Computed values

Compound; Space group; Method; Volume of the unit cell (hexagonal axes, 24 atoms) [Å³]
SnSi3; R3m; PBEsol; 559.5